DFT results

Compound  Space group  System  Functional  Remark  Result
FeTl2P2O6  C2/m  -  r²SCAN+U shifted to the HSE06 gap  -  energy at which direct absorption first reaches 1 per micrometre 4.59 eV; theoretical absorption onset relative to the band gap 0.73 eV; energy at which direct absorption first reaches 10 per micrometre 4.96 eV; direct absorption coefficient at 589 nm 0.00 per μm; ideal solar cell efficiency for a 0.5 μm thick absorber with direct absorption only 0.0 %
K2SiCl6  Fm-3m  constrained to the Rb2SiCl6 lattice  PBEsol  without LO-TO splitting  highest optical phonon frequency at Γ 414 cm⁻¹
RbC4N5  P2_1/c  -  r2SCAN  without LO-TO splitting  highest optical phonon frequency at Γ 2298 cm⁻¹
LaFeGe3  I4mm  -  r2SCAN  -  lowest zone-center optical phonon frequency (negative if imaginary) 98.79 cm⁻¹
ordered BaTe0.5Se0.5  R-3m  -  r²SCAN+rVV10  -  formation energy -2.24 eV per atom
Ga2Rh2YLa  P-3m1  -  r2SCAN  -  5d-projected local density of states at the Fermi level per eV per lanthanum atom 0.57; 4f-projected local density of states at the Fermi level per eV per lanthanum atom 0.086; 4d-projected local density of states at the Fermi level per eV per yttrium atom 0.53; 4d-projected local density of states at the Fermi level per eV per rhodium atom 0.40; 4s-projected local density of states at the Fermi level per eV per gallium atom 0.042; 4p-projected local density of states at the Fermi level per eV per gallium atom 0.55
C9H8BrNO2  P-1  -  r²SCAN+rVV10 shifted to the HSE06 gap  -  principal refractive index at 589 nm (4° from b) 1.59; refractive index at 589 nm in a direction 37° from the a axis 1.94; n (λ = 589 nm, E at 29° to c) 2.83
VTi2ZrN4  R3m  -  PBEsol  -  C33 496.8 GPa; C44 217.1 GPa; νH 0.248; aggregate compressional wave velocity VP 9.203 km/s; transverse acoustic velocity vT in polycrystalline form 5.325 km/s; Debye temperature ΘD from the average sound velocity 825.5 K
ZnInMoO4  Imma  -  r²SCAN+U  -  G 58.0 GPa; modulus of elasticity 155 GPa; Poisson's ratio 0.34; D_calc 6.52 g/cm³; K 160 GPa; universal anisotropy index A^U 0.12
AlMo3Nb3Hf  R3  -  HSE06  doubtful: it includes the strain energy of another functional's geometry  formation energy -0.11 eV per atom
FeBaAsO  P4/nmm  -  r2SCAN  -  D(EF) 0.69 per eV per atom
Zn3PtBa2  Fmmm  -  r2SCAN  -  ratio of absorption cross-section to particle volume for a small sphere suspended in water at wavelengths of 400 to 700 nm 31 μm²/μm³; ratio of absorption cross-section to particle volume for a small sphere suspended in water at wavelengths of 700 to 1350 nm 6.9 μm²/μm³
HfFeMnN3  P3m1  -  r2SCAN  -  largest atom-resolved magnetic moment 3.36 Bohr magnetons; magnetization 0.00 T; energy change from FM to the most stable non-FM ordering -390 meV per magnetic atom
Y2OS2  P21/c  electrons  r²SCAN+SOC  -  peak τ-scaled power factor σS²/τ at 300 K 15 ×10¹⁰ W/(m K² s); peak τ-scaled power factor σS²/τ at 600 K 25 ×10¹⁰ W/(m K² s); peak τ-scaled power factor σS²/τ at 900 K 28 ×10¹⁰ W/(m K² s)
Zn2ScGa3O8  R-3m  on the lattice of Zn2AlGa3O8  r2SCAN  -  lowest zone-center optical phonon frequency (negative if imaginary) 117.5 cm⁻¹; relative permittivity εr (electronic contribution, averaged over directions) 3.882; isotropically averaged refractive index n(λ → ∞) 1.970; birefringence Δn (ne − no) 0.013
CoMnCaC2  I-4m2  -  HSE06  -  theoretical energy band gap 0.00 eV
yttrium sesquisulfide  Pnma  -  r2SCAN  -  u_rms(Y) along a at 298 K 0.079 Å; √⟨u_b²⟩ of Y at 298 K 0.073 Å; rms displacement of Y along c at 298 K 0.089 Å; u_rms(S) along a at 298 K 0.081 Å; √⟨u_b²⟩ of S at 298 K 0.082 Å; rms displacement of S along c at 298 K 0.085 Å
Ca3SeC3  Cmmm  uniaxially strained by +1% along [010]  PET-MAD-S 1.6+D3(BJ) (machine-learned potential)  -  cell volume per atom 20.8 Å3/atom
ThPb3Na2S6  C2/m  -  r²SCAN+rVV10  -  average Bader volume of Na 9.5 Å3; average Bader volume of Pb 24.4 Å3; average Bader volume of Th 21.0 Å3; average Bader volume of S 31.4 Å3
Pd5Sc4Y  P4/mmm  -  r2SCAN  -  ratio of absorption cross-section to particle volume for a small sphere suspended in water at wavelengths of 400 to 700 nm 32 μm²/μm³; ratio of absorption cross-section to particle volume for a small sphere suspended in water at wavelengths of 700 to 1350 nm 5.9 μm²/μm³
Au3PtPd8  P-1  -  r2SCAN  -  4d-projected local density of states at the Fermi level per eV per palladium atom 1.26; 5d-projected local density of states at the Fermi level per eV per platinum atom 1.65; 5d-projected local density of states at the Fermi level per eV per gold atom 0.34
Cd7Th6  Pbam  -  r2SCAN  -  CIELAB lightness L* 88; CIELAB a* -1; CIELAB b* (+ yellow, − blue) 0.00; CIELAB chroma C* 1
SrTlBr3  R3c  -  HSEsol  -  theoretical energy band gap 4.87 eV
CuLaCl4  I4_1/amd  -  r²SCAN+rVV10 shifted to the HSE06 gap  -  energy at which direct absorption first reaches 1 per micrometre 4.29 eV; theoretical absorption onset relative to the band gap 0.06 eV; energy at which direct absorption first reaches 10 per micrometre 4.40 eV; direct absorption coefficient at 589 nm 0.00 per μm; ideal solar cell efficiency for a 0.5 μm thick absorber with direct absorption only 0.0 %